At the PBEsol+DMFT level, Ta2PtPd [#38] (on the lattice of Zr2PtPd) shows a largest lasting moment of a d shell in the paramagnet of 0.023 μB, a largest instantaneous moment of a d shell of 0.857 μB and a mass enhancement of the quasiparticles of 1.006.